Calculated properties

crystal	space group	method	cell volume V [Å³]	number of atoms in the cell
wolframite-type scandium niobate	P2/c, monoclinic	optB86b-vdW	142.1	12